First-principles data

Au2MnF8 [P-1]; r2SCAN+U+rVV10 shifted to the HSE06 gap; onset of direct absorption at 10 per μm 1.30 eV; efficiency of an ideal solar cell 0.5 μm thick by direct absorption 32.8 %
vacancy-ordered double perovskite Rb2TeCl6 [Fm-3m]; r2SCAN+rVV10 shifted to the HSE06 gap; onset of direct absorption at 10 per μm 3.53 eV; direct absorption at 589 nm 0.00 per μm; efficiency of an ideal solar cell 0.5 μm thick by direct absorption 1.3 %
ThPdBa2O6 [Fm-3m]; r2SCAN shifted to the HSE06 gap; onset of direct absorption at 10 per μm 4.15 eV; direct absorption at 589 nm 0.00 per μm; efficiency of an ideal solar cell 0.5 μm thick by direct absorption 0.3 %
K3AsS3 [P213]; r2SCAN+rVV10 shifted to the HSE06 gap; onset of direct absorption at 10 per μm 3.63 eV; direct absorption at 589 nm 0.00 per μm; efficiency of an ideal solar cell 0.5 μm thick by direct absorption 0.9 %